VHf3S4Te4 in No. 156 | rMS-RPBEl (remark: another spin order may be lower) | net magnetic moment per formula unit 1.23 μB
LuPd3S4 in No. 223 | PBE | net magnetic moment 0.00 μB per formula unit
Fe2O(AsO4) in No. 14 | r2SCAN+U | net magnetic moment 0.00 μB per formula unit
LiBe2F5 in No. 37 | r2SCAN+rVV10 | magnetic moment per formula unit 0.00 μB
Co6In2CN in No. 225 | SOGGA (remark: another spin order may be lower) | magnetic moment per formula unit 4.22 μB
TeO2F2 in No. 14 | r2SCAN+rVV10 | net magnetic moment 0.00 μB per formula unit
KSrFeIrO6 in No. 82 | r2SCAN+U | total magnetic moment per formula unit 0.00 μB
SrCrSnAs2 in No. 129 | r2SCAN | total magnetic moment 0.00 μB/formula unit